Computed values

olivine-type Mn2GeSe4 was studied in r²SCAN+rVV10, where its magnetic moment per formula unit equals 0.00 μB.

Within r²SCAN+rVV10, Ca1 Cl6 Mn1 in No. 5 is found to have a magnetic moment per formula unit of 3.00 μB.